{"formula": "Sr0.333Ca0.667Ta2O6", "sg": "#62", "case": "disordered solid solution", "xc": "HSE06", "band gap from the valence band maximum to the conduction band edge near k = (0, 0.25, 0) [eV]": 5.30}
{"formula": "In1.75Ga5.25Te10", "sg": "#155", "case": "disordered solid solution", "xc": "HSE06", "band gap from the valence band maximum to the conduction band edge near k = (0, 0.6, 0.48) [eV]": 1.69, "energy gap to the conduction band edge at the Γ point [eV]": 1.91}
{"formula": "In0.35Sc0.65TaO4", "sg": "P2/c", "case": "random alloy", "xc": "HSE06", "band gap from the valence band maximum to the conduction band edge near k = (0.12, 0, −0.36) [eV]": 5.78, "band gap from the valence band maximum to the conduction band edge near k = (0.05, 0.5, −0.34) [eV]": 5.96, "band gap from the valence band maximum to the conduction band edge near k = (0.27, 0.5, −0.36) [eV]": 5.97, "band gap from the valence band maximum to the conduction band edge near k = (0.36, 0, 0.39) [eV]": 6.04, "E_c(k) − E_VBM at zone-boundary k = (0, 0.5, 0) [eV]": 6.04, "band gap from the valence band maximum to the conduction band edge near k = (0.33, 0, −0.26) [eV]": 6.07}